First-principles data

Compound & Symmetry & Method & Remark & Result \\
\hline
HfTi$_3$Fe$_4$Sb$_4$ & Pm & r²SCAN & - & volume of the conventional unit cell 208.3 Å³; number of atoms in the cell 12 \\
SiGe & R-3m & LDA & - & volume of the conventional unit cell (hexagonal axes) 254.9 Å³; number of atoms in the cell 12; volume per atom 21.24 Å³ \\
Ba$_2$SrZr$_2$TiO$_9$ & P-3m1 & GGA-PBEsol & - & volume of the conventional unit cell (15 atoms) 205.4 Å³; volume per atom 13.69 Å³ \\
LaFe$_2$Ge$_2$ & I4/mmm & r²SCAN & - & volume of the conventional unit cell 171.4 Å³; number of formula units Z 2 \\
Co$_4$GeSi$_3$ & R3 & GFN1-xTB (tight binding) & - & volume of the conventional unit cell (hexagonal axes) 278.4 Å³; number of formula units Z 3; volume per atom 11.60 Å³ \\
Cu$_2$ZnAsS$_4$ & I-42m & SG4 & - & volume of the conventional unit cell 301.4 Å³; number of atoms in the cell 16 \\
BiSnO$_2$Cl & Cmcm & r2SCAN+rVV10 & - & volume of the conventional unit cell (Z = 4) 360.6 Å³ \\
Cd$_2$SeTe & Pmmn & GGA-PBEsol & - & volume of the conventional unit cell 199.7 Å³; number of atoms in the cell 8 \\
Hf$_4$Cu$_4$Sn$_2$Si$_2$AsP$_3$ & Fmm2 & r²SCAN & - & volume of the conventional unit cell 1040 Å³; number of formula units Z 4 \\
C$_8$H$_{10}$N$_4$O$_4$S & P-1 & r2SCAN+rVV10 & - & volume of the conventional unit cell 506.0 Å³; number of atoms in the cell 54 \\
ScNiGa$_2$ & Cmcm & r²SCAN & - & volume of the conventional unit cell 244.6 Å³; number of formula units Z 4 \\
Ca$_2$SnSb$_2$ & Immm & GGA-PBEsol & - & volume of the conventional unit cell 284.8 Å³; number of formula units Z 2 \\
Hf$_2$GeN & P6$_3$/mmc & LDA & - & volume of the conventional unit cell 116.5 Å³; number of atoms in the cell 8; volume per atom 14.56 Å³ \\
Ti6PtTe2 & P-62m & r²SCAN & - & volume of the conventional unit cell 162.6 Å³; number of formula units Z 1 \\
hafnium titanate & I-4m2 & LDA & - & volume of the conventional unit cell 147.6 Å³; number of atoms in the cell 12 \\
ZnMnFe$_4$O$_8$ & F-43m & r2SCAN+U & - & volume of the conventional unit cell 612.6 Å³; number of atoms in the cell 56 \\
Ba$_2$SmMgN$_3$ & P4/mmm & r²SCAN & - & volume of the conventional unit cell 146.4 Å³; number of atoms in the cell 7 \\
La$_2$Au$_4$ZnCd$_3$ & C222 & MACE-MPA-0 (machine-learned potential) & - & volume of the conventional unit cell (20 atoms) 466.8 Å³ \\
Ca2AuZn3 & Cm & r²SCAN & - & volume of the conventional unit cell (12 atoms) 250.6 Å³ \\
NiAl$_9$ & P-6m2 & r²SCAN & - & volume of the conventional unit cell (10 atoms) 151.8 Å³ \\
titanium(III) fluoride & Pm-3m & GGA-PBE & - & volume of the conventional unit cell (4 atoms) 61.44 Å³; volume per atom 15.36 Å³ \\
LiMnF$_3$ & Pna2$_1$ & GGA-PBE & - & volume of the conventional unit cell 263.6 Å³; number of formula units Z 4; volume per atom 13.18 Å³ \\
Fe$_5$Ni & P4/mmm & r²SCAN & not the ground state & volume of the conventional unit cell (6 atoms) 70.45 Å³; volume per atom 11.74 Å³ \\
Hg$_2$MnBr$_6$ & P-31m & r2SCAN+rVV10 & - & volume of the conventional unit cell 256.5 Å³; number of formula units Z 1; volume per atom 28.50 Å³ \\
ZrIr$_2$Li & P4/mmm & MACE-MPA-0 (machine-learned potential) & - & volume of the conventional unit cell (4 atoms) 61.51 Å³ \\
C18H10F2N2O4 & P-1 & LDA & - & volume of the conventional unit cell (36 atoms) 336.8 Å³ \\
Ca3La4 & I4/mmm & GGA-PBEsol & - & volume of the conventional unit cell (Z = 2) 516.8 Å³; volume per atom 36.91 Å³ \\
ThCO & C2/m & r2SCAN+D4 & - & volume of the conventional unit cell (Z = 4) 183.2 Å³; volume per atom 15.27 Å³ \\
Tl$_2$TaNbO$_6$ & P4/mmm & GGA-PBEsol & - & volume of the conventional unit cell 131.4 Å³; number of formula units Z 1 \\
BaLaTi$_2$O$_6$ & P4/mmm & GGA-PBE & - & volume of the conventional unit cell 254.2 Å³; number of atoms in the cell 20 \\
Pb$_2$AlTaO$_6$ & P4/mmm & r²SCAN & - & volume of the conventional unit cell (Z = 1) 122.5 Å³ \\
AgAlSTe & I2$_1$2$_1$2$_1$ & PET-MAD-S 1.6 (machine-learned potential) & - & volume of the conventional unit cell (16 atoms) 409.7 Å³ \\